{"compound": "PrNiZn", "space_group": "P-62m", "system": "neutral Pr vacancy, Pr-rich", "method": "r²SCAN", "formation energy [eV]": 2.1}
{"compound": "BiAgP₂Se₆", "space_group": "#148", "system": "O dopant on a Se site, site (0.0, 0.37, 0.63), multiplicity 18, Wyckoff letter f", "method": "r2SCAN+rVV10 with HSE06 band edges", "transition level above valence band (+1/0) [eV]": 0.18, "transition level below conduction band (+1/0) [eV]": 1.87, "transition level above valence band (0/-2) [eV]": 1.79, "transition level below conduction band (0/-2) [eV]": 0.26}
{"compound": "Ge", "system": "S–Si defect pair (S_Ge–Si_Ge)", "method": "HSE", "binding energy (positive if they attract) (S_Ge(+2) + Si_Ge(0) → S_Ge–Si_Ge(+2)) [eV]": -0.05, "binding energy (positive if they attract) (S_Ge(+1) + Si_Ge(0) → S_Ge–Si_Ge(+1)) [eV]": 0.01, "binding energy (positive if they attract) (S_Ge(0) + Si_Ge(0) → S_Ge–Si_Ge(0)) [eV]": 0.05}
{"compound": "Sr3Ga2P4", "space_group": "Pnnm", "method": "r2SCAN+rVV10", "hole mass (along c) [m_e]": 0.20, "hole mass (along b) [m_e]": 0.68, "hole mass (along a) [m_e]": 6.5}
{"compound": "CaGeO₃", "space_group": "#88", "system": "Ge-on-Ca antisite, 8c site (0, 0, 0), most favorable growth conditions for this defect", "method": "r2SCAN with HSE06 band edges", "formation energy with Fermi level at valence band top (charge +2) [eV]": -5.78, "formation energy with Fermi level at valence band top (charge 0) [eV]": 1.56}
{"compound": "Pd₂Si (112̄1) (P6̄2m) with a V₂AlC (0001) (P6₃/mmc) overlayer", "method": "r2SCAN+rVV10", "work of separation [J/m²]": 4.64, "shortest distance across [Å]": 2.46, "contact potential [eV]": -0.0156}
{"compound": "HfBaSi₃O₉", "space_group": "#188", "system": "Er dopant on a Ba site, at the allowed chemical potentials that minimize its formation energy", "method": "r2SCAN with HSE06 band edges", "formation energy with Fermi level in mid gap [eV]": 1.26}
{"compound": "Mn₂SrSi₂", "space_group": "#69", "method": "AM05", "magnetic moment [μB per atom]": 0.7}
{"compound": "Zn(NO₃)₂·2H₂O", "space_group": "#14", "method": "r2SCAN+rVV10", "field gradient Vzz (Zn) [×10²¹ V/m²]": -6.09, "field gradient's asymmetry (Zn)": 0.11, "quadrupole coupling size (Zn) [MHz]": 18.0, "highest NQR line (Zn) [MHz]": 5.38, "field gradient Vzz (N) [×10²¹ V/m²]": 0.94, "field gradient's asymmetry (N)": 0.53}
{"compound": "BSi₂As", "space_group": "#122", "system": "(110)-oriented surface, slab thickness = 5.4 Å", "method": "GGA-PBEsol", "work function [eV]": 4.6}
{"compound": "ZnEu₂BaO₅", "space_group": "#62", "method": "B3LYP", "formation energy [eV per atom]": -2.7}
{"compound": "GaPd₂", "space_group": "#62", "method": "r²SCAN", "nearest neighbours (Pd–Ga) [Å]": 2.55}
{"compound": "CuEr₂KSe₄", "space_group": "#63", "method": "HSE", "remark": "4f levels left out", "theoretical band gap [eV]": 1.8}
{"compound": "stannite-type SnZnCu₂S₄", "system": "F dopant on a S site, at the allowed chemical potentials that minimize its formation energy", "method": "r2SCAN with HSE06 band edges", "formation energy with Fermi level at valence band top (charge +1) [eV]": 0.68, "formation energy with Fermi level at valence band top (charge -1) [eV]": 2.24, "formation energy with Fermi level at valence band top (charge -2) [eV]": 4.23}
{"compound": "double perovskite WCoCa₂O₆", "system": "for T = 600 K", "method": "r2SCAN+U", "median free path (heat carriers) [nm]": 11, "median speed (heat carriers) [km/s]": 3.1, "median lifetime (heat carriers) [ps]": 3.2}
{"compound": "TaMnCa₂O₆", "space_group": "#2", "method": "r2SCAN+U", "sizes of spin moments (with spin-orbit coupling, Mn) [μB]": 3.29}
{"compound": "Mg2SiO4", "space_group": "P-3m1", "system": "+1% biaxial strain in the (0001) plane", "method": "GGA-PBEsol", "energy relative to the unstrained cell [meV/atom]": 1.248, "mean in-plane stress, positive in tension [GPa]": 2.236}
{"compound": "Ga₂CuIr₄Cr", "space_group": "#123", "method": "r²SCAN", "log moment slope with log volume": 0.98, "hydrostatic bulk modulus [GPa]": 255}
{"compound": "BaHBrCl", "space_group": "#6", "system": "P = 4 GPa", "method": "r²SCAN", "volume [Å³ per atom]": 24}
{"compound": "Au₇Y₃Ge₄", "space_group": "#12", "method": "r²SCAN", "unscreened plasma energy of free electrons [eV]": 3.47, "least unscreened plasma energy over polarisations [eV]": 2.92, "lowest plasmon [eV]": 13.07, "sunlight absorbed by an opaque piece [%]": 43, "daylight through a 10 nm film [%]": 21, "width of hyperbolic range [eV]": 0.00}
{"compound": "Fe3O4", "space_group": "Imma", "system": "start: HSE06", "method": "G0W0 from HSE06", "splitting of the conduction edge between the spins by G0W0 from HSE06 [eV]": 0.98, "splitting of the valence edge between the spins by G0W0 from HSE06 [eV]": 1.85}
{"compound": "TiMnZnS₄", "space_group": "#74", "method": "r²SCAN", "log moment slope with log volume": 0.35, "hydrostatic bulk modulus [GPa]": 79.3}
{"compound": "PtRuBaO₆", "space_group": "#149", "method": "GGA-PBEsol", "remark": "without LO-TO splitting", "highest zone-center phonon [cm⁻¹]": 658}
{"compound": "BaCrO4", "space_group": "P21/c", "method": "r²SCAN", "energy above hull [meV/atom]": 0.0, "cohesive energy [eV/atom]": 5.39, "density [g/cm³]": 4.32, "measured": "BaCrO4 (orthorhombic, Pnma): density = 4.49 g/cm³"}
{"compound": "La₃P₂Se", "space_group": "#164", "method": "r2SCAN+rVV10", "absorption of a small sphere in water (400 to 700 nm) [μm²/μm³]": 8.0, "absorption of a small sphere in water (700 to 1350 nm) [μm²/μm³]": 16}
{"compound": "Ga₃La₂KGe₅As₄O₂", "space_group": "#6", "method": "HSE", "formation energy [eV per atom]": -1.0}
{"compound": "BiSe2", "space_group": "C2/m", "system": "-1.2% uniaxial strain along [010]", "method": "rev-vdW-DF2", "electron effective mass [electron masses]": 0.20}
{"compound": "Y₂CaS₄", "space_group": "#62", "system": "Mg dopant on an Y site, 4c site (0.39, 0.25, 0.92), most favorable growth conditions for this defect", "method": "r2SCAN with HSE06 band edges", "remark": "further charges may be stable", "formation energy with Fermi level in mid gap [eV]": 0.55}
{"compound": "InSc₃Se", "space_group": "#11", "method": "r²SCAN", "magnetic moment [μB per atom]": 0.0}
{"compound": "Magnéli phase Ti₄O₇", "method": "SCAN", "remark": "in its own antiferromagnetic order", "magnetic moment [μB per atom]": 0.0}
{"compound": "LaBaSi₂", "space_group": "#63", "method": "r²SCAN", "volume [Å³ per atom]": 30}
{"compound": "B2O3", "space_group": "R-3c", "method": "r²SCAN", "density [g/cm³]": 2.27, "energy above competing phases [meV/atom]": 38, "cohesive energy [eV/atom]": 6.69, "measured": "B2O3 (amorphous): density = 1.81 g/cm³ (quenched glass); B2O3 (phase not stated): cohesive energy = 6.18 eV per atom"}